Q: What does DFT (HSE06) give for rhombohedral LiCuMg3Ni3O8 (No. 166) (start: HSE06)?
A: The HSE06 generalized Kohn–Sham gap underlying the G₀W₀ calculation is 1.86 eV.